Computed values

Crystal & System & Theory & Remark & κL,a [W/mK] & Lattice thermal conductivity along the b axis [W/mK] & κL,c [W/mK] \\
\hline
D019 Ti₃In & at a temperature of 600 K & DFT-r2SCAN & metallic, and in good metals electrons carry most of the heat; by r2SCAN, their part is 10 W/(m K) at 300 K; the lattice part leaves out scattering by electrons, so may be too high & 3.8 & 3.8 & 6.0 \\